Within DFT (LDA), In4P3As in R3m, #160 is found to have a volume of 25.6 Å³ per atom.
A H_i center in Sr2B5O9(OH)·H2O in P1, #1 was studied in hybrid DFT (HSE06), where its transition level above valence band (+1/-1) equals 4.09 eV and its transition level below conduction band (+1/-1) equals 2.86 eV.
Within PBEsol+D3, Mg6TeS5 in Cm is found to have a volume of 23.9 Å³ per atom.
Within DFT (r2SCAN), Y2Ru2Ge2C in C2/m, #12 is found to have an electrons per atom (filled shells, Y 4d) of 2.0, a band centre from the Fermi level (filled shells, Y 4d) of -2.73 eV, an electrons per atom (filled shells, Ru 4d) of 7.3, a band centre from the Fermi level (filled shells, Ru 4d) of -3.09 eV, an electrons per atom (filled shells, Ge 4s) of 1.3 and a band centre from the Fermi level (filled shells, Ge 4s) of -9.32 eV.